Simulation summary

Ba2CeSnS6 in P21/c
functional: r²SCAN+rVV10
Ba 5p orbital occupancy per atom: 6.0
occupied Ba 5p band center relative to the valence band maximum: -11.69 eV
Ce 5d orbital occupancy per atom: 2.3
Ce 4f orbital occupancy per atom: 1.0
occupied Ce 4f band center relative to the valence band maximum: -0.71 eV
Sn 5s orbital occupancy per atom: 1.1

MnCrVS4 in Cm
functional: r2SCAN
S 3p orbital occupancy per atom: 4.7
band center ε_3p − E_F of occupied S states: -3.89 eV

Sc₄CoPdCu₂ in R-3m
functional: r2SCAN
Cu 3d orbital occupancy per atom: 9.7
band center ε_3d − E_F of occupied Cu states: -3.35 eV

Yb₂C₃ in I-43d
functional: r2SCAN
Yb 5d orbital occupancy per atom: 1.7
band center ε_5d − E_F of occupied Yb states: -4.72 eV
Yb 4f orbital occupancy per atom: 13.6
band center ε_4f − E_F of occupied Yb states: -0.57 eV
C 2p orbital occupancy per atom: 3.0
band center ε_2p − E_F of occupied C states: -4.96 eV

Ti₃TeO₈ in P1
functional: r2SCAN
O 2p orbital occupancy per atom: 4.9
occupied O 2p band center relative to the valence band maximum: -2.23 eV

Tl₆PbCl₈ in R-3
functional: r²SCAN+rVV10
Cl 3p orbital occupancy per atom: 5.4
occupied Cl 3p band center relative to the valence band maximum: -1.81 eV

Sc₄RuPd₂In in R-3m
functional: r2SCAN
Sc 3d orbital occupancy per atom: 1.8
band center ε_3d − E_F of occupied Sc states: -2.13 eV
Ru 4d orbital occupancy per atom: 7.6
band center ε_4d − E_F of occupied Ru states: -2.05 eV
Pd 4d orbital occupancy per atom: 9.3
band center ε_4d − E_F of occupied Pd states: -3.52 eV

Y₄RuBi in C2/c
functional: r2SCAN
Bi 6p orbital occupancy per atom: 3.8
band center ε_6p − E_F of occupied Bi states: -2.95 eV